Calculated properties

Within r²SCAN, AgPdO2 (space group Pmmm) is found to have a cell volume per atom of 13.6 Å^3/atom.